{"formula": "AgIn₃P₂Te₂", "sg": "P4̄m2", "case": "indium interstitial (Inᵢ)", "xc": "r2SCAN+rVV10", "V(host + one In atom) − V(host) [Å3]": 26.4, "net cell magnetic moment change ΔM for one added In atom [μ_B]": 0.00}